half-Heusler BiGdPt was studied in SevenNet-0+D3(BJ) (machine-learned potential), where its unit cell volume equals 300.1 Å³ and its number of atoms in the cell equals 12.